First-principles data

Formula & Symmetry & Method & Result \\
\hline
Ba2LaSbO6 & C2/m & DFT-r2SCAN & unit cell volume 323.2 Å³; number of atoms in the cell 20 \\
Ag$_{7}$F$_{48}$GdInMn$_{7}$ & P1 & r2SCAN+U & unit cell volume (Z = 1) 839.0 Å³ \\
SrCuCrTe3 & Cmcm & r2SCAN+rVV10 & unit cell volume (24 atoms) 619.2 Å³ \\
SiSn & Imm2 & DFT-PBE & unit cell volume 333.3 Å³; number of formula units Z 6 \\
Mn$_{5}$Pt & Cmmm & PET-OMat-S (machine-learned potential) & unit cell volume (12 atoms) 154.2 Å³ \\
Sc$_{4}$Zn & C2/m & DFT-r2SCAN & unit cell volume (20 atoms) 451.4 Å³ \\
ordered Hf$_{0.5}$Ti$_{0.5}$O$_{2}$ & Pmmm & DFT-PBE & unit cell volume 139.8 Å³; number of atoms in the cell 12 \\
Br$_{3}$N$_{3}$S$_{4}$ & P2$_{1}$/m & r2SCAN+D4 & unit cell volume (20 atoms) 509.8 Å³ \\